Computed values

[r2SCAN] CsTaCl6 (caesium hexachlorotantalate) [P312]: unit cell volume = 302.6 Å³, number of formula units Z = 1
[PBEsol] Chevrel-phase Mo6PbS8: unit cell volume (hexagonal axes) = 818.6 Å³, number of formula units Z = 3
[r2SCAN+U+rVV10] Cl7 Co2 W1 [P2/c]: unit cell volume = 517.4 Å³, number of atoms in the cell = 20
[HSE06] Mg1 O2 Ti1 [P-1]: unit cell volume = 231.6 Å³, number of formula units Z = 6
[r2SCAN] Hg1 Ni2 Sm2 [Cmmm]: unit cell volume (10 atoms) = 208.1 Å³, volume per atom = 20.81 Å³
[r2SCAN+rVV10] Ag16 Hg7 Se32 Sn8 Ta1 [Cm]: unit cell volume (Z = 2) = 3520 Å³
[PET-OMAD-S (machine-learned potential)] K2NiF4-type distrontium stannate [I4/mmm]: unit cell volume = 206.2 Å³, number of formula units Z = 2, volume per atom = 14.73 Å³
[r2SCAN+rVV10] Al2 As4 Ge1 Mg1 [I-4]: unit cell volume = 376.3 Å³, number of atoms in the cell = 16
[r2SCAN] In7SnPb [P312]: unit cell volume = 243.4 Å³, number of atoms in the cell = 9
[r2SCAN] Lu1 Mn2 Ru2 Sc1 Si4 [C222]: unit cell volume = 311.1 Å³, number of formula units Z = 2
[HSE06] GeO2 (germanium(IV) oxide) [Pbca]: unit cell volume (24 atoms) = 231.1 Å³
[r2SCAN] spinel HgAl2S4: unit cell volume = 1098 Å³, number of atoms in the cell = 56
[r2SCAN] Al1 Bi1 O4 [Cmmm]: unit cell volume (12 atoms) = 133.9 Å³
[r2SCAN] Au3 Hg1 Pt4 Zr1 [Fmm2]: unit cell volume (36 atoms) = 614.6 Å³
[r2SCAN] Cu1 Si2 Zr1 [I4/mmm]: unit cell volume = 248.2 Å³, number of atoms in the cell = 16
[MACE-MPA-0 (a learned potential that was trained on PBE), at its own relaxed structure and not DFT's] D022 VAl3 [I4/mmm]: unit cell volume (8 atoms) = 113.8 Å³
[HSE06+D3] Mo4S5Se2Te [Pm]: unit cell volume = 231.9 Å³, number of atoms in the cell = 12
[r2SCAN+rVV10] Ca1 Cl6 Ga1 Np1 [P-31c]: unit cell volume = 538.9 Å³, number of formula units Z = 2
[HISS] Ti3B2 [P4/mbm]: unit cell volume (10 atoms) = 115.6 Å³
[r2SCAN] Hf3 Ni2 Pt1 Sn3 [Imm2]: unit cell volume (18 atoms) = 353.2 Å³
[r2SCAN] Co1 La2 Sn4 [P-1]: unit cell volume (14 atoms) = 372.3 Å³, volume per atom = 26.59 Å³
[PBE+U] Fe1 K3 Mn2 O6 [P-1]: unit cell volume = 398.2 Å³, number of atoms in the cell = 24
[r2SCAN] O1 Pb1 Ra3 [Pm-3m]: unit cell volume = 182.9 Å³, number of formula units Z = 1
[PBEsol] As1 B2 Sb1 [P-4m2]: unit cell volume (4 atoms) = 62.77 Å³, volume per atom = 15.69 Å³
[LDA] Zn2Al2S2Se3 [P-3m1]: unit cell volume (Z = 1) = 183.0 Å³
[PET-OMat-S (machine-learned potential)] Al3 Mo2 Ni1 [R-3m]: unit cell volume (hexagonal axes) = 252.4 Å³, number of atoms in the cell = 18, volume per atom = 14.02 Å³
[PBEsol] Cd5 Hg7 S10 Se2 [Pm]: unit cell volume (24 atoms) = 619.2 Å³, volume per atom = 25.80 Å³
[r2SCAN] C3 Ca1 Pd1 [P6/mmm]: unit cell volume = 137.4 Å³, number of atoms in the cell = 10
[r2SCAN+rVV10] ZnCN3H6I3 [P1]: unit cell volume (14 atoms) = 248.5 Å³
[PET-MAD-S 1.6 (machine-learned potential)] Au2 Mg1 S3 Se1 Si1 [Cm]: unit cell volume (16 atoms) = 354.6 Å³, volume per atom = 22.16 Å³
[PBEsol] Hf1 Ni4 P2 [P42/mnm]: unit cell volume (Z = 2) = 164.8 Å³
[r2SCAN] Ca2 F6 Rb1 Tl1 [Fm-3m]: unit cell volume (40 atoms) = 703.2 Å³